Calculations on MnFe$_3$In$_2$O$_9$ in Cmcm, orthorhombic with r2SCAN+U+rVV10 yield a mean atomic volume of 11.4 Å³/atom.